Computed values

HgLiI3 (space group No. 36)
functional: r2SCAN+rVV10
E_exf per unit area: 12.4 meV/Å^2
energy of exfoliation: 39 meV atom⁻¹
monolayer IP: 6.65 eV
1L electron affinity: 4.41 eV

C12H14AgN3O3S (space group No. 7)
functional: r2SCAN+rVV10
E_exf per unit area: 21.6 meV/Å^2
energy of exfoliation: 28 meV atom⁻¹
monolayer IP: 5.49 eV
1L electron affinity: 3.64 eV

Ac2SiI2 (space group R-3m)
functional: r2SCAN+rVV10
E_exf per unit area: 11.5 meV/Å^2
energy of exfoliation: 43 meV atom⁻¹
monolayer IP: 4.98 eV
1L electron affinity: 4.35 eV

Ge3F8 (space group No. 14)
functional: r2SCAN+rVV10
E_exf per unit area: 21.8 meV/Å^2
energy of exfoliation: 64 meV atom⁻¹
monolayer IP: 7.71 eV
1L electron affinity: 2.45 eV
monolayer thickness excluding van der Waals radii: 2.57 angstrom

CdI2 (cadmium diiodide) (space group No. 156)
functional: r2SCAN+rVV10
E_exf per unit area: 12.6 meV/Å^2
energy of exfoliation: 66 meV atom⁻¹
monolayer IP: 6.64 eV

AlTa4Se9 (space group P3m1)
functional: r2SCAN+D4
E_exf per unit area: 11.0 meV/Å^2
exfoliation energy without dispersion correction: 5.7 meV/Å^2

CuBiF6 (space group No. 12)
functional: r2SCAN+rVV10
E_exf per unit area: 29.7 meV/Å^2
energy of exfoliation: 97 meV atom⁻¹
exfoliation energy of the unrelaxed monolayer: 44.5 meV/Å^2

UO2Br (space group No. 63)
functional: r2SCAN+rVV10
E_exf per unit area: 14.0 meV/Å^2
energy of exfoliation: 29 meV atom⁻¹
monolayer IP: 6.77 eV